Calculated properties

Task: estimate the HSE06 result for O vacancy in Pb5ZrTi4O15 in Cmm2 (site 2b at 0 0.5 0.89) (remark: further charges may be stable).
Answer: double donor level (+/2+) above E_v 2.66 eV, double donor level (+/2+) below E_c 0.55 eV, donor level (0/+) above E_v 2.86 eV and donor level (0/+) below E_c 0.34 eV